DFT results

Ag9Cu (space group #47) was studied in r²SCAN, where its absorption of a small sphere in water (400 to 700 nm) equals 51 μm²/μm³ and its absorption of a small sphere in water (700 to 1350 nm) equals 0.39 μm²/μm³.

Zr6RuSn2 (space group P-62m) was studied in r²SCAN, where its absorption of a small sphere in water (400 to 700 nm) equals 15 μm²/μm³ and its absorption of a small sphere in water (700 to 1350 nm) equals 5.3 μm²/μm³.

Ir2YGeSi (space group #129) was studied in r²SCAN, where its absorption of a small sphere in water (400 to 700 nm) equals 17 μm²/μm³ and its absorption of a small sphere in water (700 to 1350 nm) equals 5.7 μm²/μm³.

Within r²SCAN, PtYGe (space group #187) is found to have an absorption of a small sphere in water (400 to 700 nm) of 21 μm²/μm³ and an absorption of a small sphere in water (700 to 1350 nm) of 7.2 μm²/μm³.

Ga4Cu2RhSr (space group #166) was studied in r²SCAN, where its absorption of a small sphere in water (400 to 700 nm) equals 22 μm²/μm³ and its absorption of a small sphere in water (700 to 1350 nm) equals 4.6 μm²/μm³.

Within r²SCAN, AuPd4Ti4 (space group #139) is found to have an absorption of a small sphere in water (400 to 700 nm) of 11 μm²/μm³ and an absorption of a small sphere in water (700 to 1350 nm) of 4.6 μm²/μm³.

Within r²SCAN, NiLuBC (space group #129) is found to have an absorption of a small sphere in water (400 to 700 nm) of 16 μm²/μm³ and an absorption of a small sphere in water (700 to 1350 nm) of 5.7 μm²/μm³.

Within r²SCAN, ordered Ba0.5Ca0.5Ge2 (space group #71) is found to have an absorption of a small sphere in water (400 to 700 nm) of 13 μm²/μm³ and an absorption of a small sphere in water (700 to 1350 nm) of 11 μm²/μm³.